{"compound": "MoNbGe4", "space_group": "No. 12", "method": "r²SCAN+SOC", "unit-cell volume [Å³]": 187.7, "number of formula units Z": 2}
{"compound": "TaSbO5", "space_group": "No. 10", "method": "MACE-MPA-0 (machine-learned potential)", "unit cell volume (Z = 2) [Å³]": 178.1}
{"compound": "In4S3Se3", "space_group": "P2/m", "method": "SevenNet-0+D3(BJ) (machine-learned potential)", "unit cell volume [Å³]": 239.6, "number of atoms in the cell": 10}
{"compound": "GaZnCd4", "space_group": "No. 123", "method": "PBEsol", "remark": "doubtful: two programs disagree under PBEsol", "unit cell volume (Z = 1) [Å³]": 116.9}
{"compound": "Cs3RhF6", "space_group": "R-3", "method": "r²SCAN", "unit cell volume (hexagonal axes) [Å³]": 639.9, "number of atoms in the cell": 30, "volume per atom [Å³]": 21.33}
{"compound": "AuCuAg2Sb2", "space_group": "No. 115", "method": "optB88-vdW", "conventional cell volume [Å³]": 123.6, "number of atoms in the cell": 6}
{"compound": "Al2N3H3", "space_group": "No. 36", "method": "r²SCAN", "cell volume V (Z = 4) [Å³]": 282.6, "volume per atom [Å³]": 8.830}
{"compound": "PdSc2Li", "space_group": "No. 123", "method": "PBE", "conventional cell volume (4 atoms) [Å³]": 77.92}
{"compound": "Bi4Zn2Sr3", "space_group": "No. 12", "method": "r²SCAN", "unit cell volume [Å³]": 575.1, "number of atoms in the cell": 18}
{"compound": "hafnia", "space_group": "No. 61", "method": "PET-OMat-S (machine-learned potential)", "unit-cell volume [Å³]": 316.7, "number of atoms in the cell": 24}
{"compound": "In3PdSr2", "space_group": "No. 194", "method": "r²SCAN", "cell volume V (12 atoms) [Å³]": 313.2}
{"compound": "SbAsP2", "space_group": "No. 8", "method": "LDA", "remark": "doubtful: it relaxed to a cell whose proportions differ from the given one's by over 8%", "conventional cell volume (24 atoms) [Å³]": 537.1, "volume per atom [Å³]": 22.38}
{"compound": "YAgO2", "space_group": "No. 166", "method": "PBEsol", "cell volume (hexagonal axes) [Å³]": 165.5, "number of formula units Z": 3}
{"compound": "K4Au4SnSi", "space_group": "C2", "method": "r²SCAN", "cell volume (20 atoms) [Å³]": 561.1}
{"compound": "Cs5H4F", "space_group": "R-3m", "method": "PBEsol", "unit cell volume (hexagonal axes) [Å³]": 886.3, "number of atoms in the cell": 30}
{"compound": "BiTi4Sb3", "space_group": "No. 146", "method": "r²SCAN", "unit cell volume (hexagonal axes) [Å³]": 482.4, "number of atoms in the cell": 24}
{"compound": "AuSi", "space_group": "No. 62", "method": "r²SCAN+rVV10", "volume of the conventional unit cell (Z = 4) [Å³]": 148.2, "volume per atom [Å³]": 18.53}
{"compound": "Ga5CoTb", "space_group": "No. 123", "method": "PBE", "unit cell volume [Å³]": 122.0, "number of formula units Z": 1}
{"compound": "HgCd6S6Se", "space_group": "No. 160", "method": "PET-OMat-S (machine-learned potential)", "volume of the unit cell (hexagonal axes) [Å³]": 1125, "number of formula units Z": 3}
{"compound": "EuPd2Si2", "space_group": "P4/nmm", "method": "HSEsol", "unit cell volume [Å³]": 175.7, "number of formula units Z": 2}
{"compound": "LiSbBr6", "space_group": "No. 12", "method": "r²SCAN+rVV10", "conventional cell volume (16 atoms) [Å³]": 573.1}
{"compound": "K2TeBr4I2", "space_group": "No. 12", "method": "PBEsol", "unit-cell volume [Å³]": 650.5, "number of atoms in the cell": 18}
{"compound": "Rb3LuBrCl5", "space_group": "P1", "method": "HSE06", "unit cell volume (10 atoms) [Å³]": 363.2}
{"compound": "InY", "space_group": "No. 166", "method": "PET-OMAD-S (machine-learned potential)", "unit-cell volume (hexagonal axes) [Å³]": 152.6, "number of atoms in the cell": 6, "volume per atom [Å³]": 25.43}
{"compound": "Mn3Cu2Te4", "space_group": "No. 111", "method": "r²SCAN+rVV10", "unit cell volume (Z = 1) [Å³]": 229.8}
{"compound": "bcc chromium", "method": "PBEsol", "unit-cell volume (2 atoms) [Å³]": 22.22}
{"compound": "zinc tetracyanoplatinate", "space_group": "No. 132", "method": "r²SCAN+rVV10", "cell volume V (Z = 2) [Å³]": 378.4}
{"compound": "SnOS", "space_group": "No. 198", "method": "PBEsol", "remark": "doubtful", "unit cell volume [Å³]": 187.0, "number of formula units Z": 4, "volume per atom [Å³]": 15.59}
{"compound": "Be3K2S4", "space_group": "No. 21", "method": "PBE", "conventional cell volume [Å³]": 342.9, "number of atoms in the cell": 18}
{"compound": "Hf2Cu", "space_group": "No. 12", "method": "SevenNet-l3i5 (machine-learned potential)", "remark": "doubtful: it relaxed to a cell whose proportions differ from the given one's by over 8%", "volume of the unit cell [Å³]": 226.6, "number of formula units Z": 4}
{"compound": "Sc2AsTe", "space_group": "No. 166", "method": "r²SCAN", "cell volume (hexagonal axes, 12 atoms) [Å³]": 275.2, "volume per atom [Å³]": 22.93}
{"compound": "zinc-blende Si0.5Sn0.5", "method": "PBE", "unit cell volume [Å³]": 226.6, "number of atoms in the cell": 8}